Task: estimate the DFT (PBEsol) result for BeCd3ZnTe5 (space group R3m) (remark: doubtful).
Answer: orientationally averaged electronic relative permittivity ε_r,∞ 8.732, lattice thermal conductivity (κ_xx + κ_yy + κ_zz)/3 at 300 K 3.742 W/(m·K), lattice contribution to the thermal conductivity normal to the c axis at 300 K 4.032 W/(m·K), κ_L along the c axis at 300 K 3.163 W/(m·K), orientation-averaged phonon thermal conductivity at 300 K for isotopically pure material 3.813 W/(m·K) and static refractive index n(0) averaged over directions 2.955

Q: What does r²SCAN+D3(BJ)-ATM give for Ba3La4O9 (space group R3)?
A: The orientationally averaged electronic relative permittivity ε_r,∞ is 3.965, the static refractive index n(0) averaged over directions is 1.991 and the n_e − n_o is -0.014.

Q: What does GAM give for YGe2TaO8 (space group I-4m2)?
A: The orientationally averaged electronic relative permittivity ε_r,∞ is 4.367, the static refractive index n(0) averaged over directions is 2.090 and the n_e − n_o is 0.131.

Task: estimate the DFT (r2SCAN) result for Rb2SCl4I2 (space group I4/mmm) (remark: doubtful).
Answer: orientationally averaged electronic relative permittivity ε_r,∞ 6.811 and static refractive index n(0) averaged over directions 2.610

Task: estimate the r²SCAN+D3(BJ) result for SrIn2O4 (space group C2).
Answer: orientationally averaged electronic relative permittivity ε_r,∞ 4.034 and static refractive index n(0) averaged over directions 2.009

Q: What does DFT (PBEsol) give for V2MoO8 (space group Cmm2) (+2% biaxial strain in the (001) plane, other dimensions held) (remark: doubtful)?
A: The orientationally averaged electronic relative permittivity ε_r,∞ is 6.568 and the static refractive index n(0) averaged over directions is 2.563.

Task: estimate the GAM result for RbSnAlF6 (space group P1).
Answer: orientationally averaged electronic relative permittivity ε_r,∞ 2.386 and static refractive index n(0) averaged over directions 1.545